When rhombohedral LaGaO3 (uniaxial strain ∥ [0001]: -1%) is calculated with DFT-PBEsol (remark: without LO-TO splitting), the top optical phonon is 700 cm-1.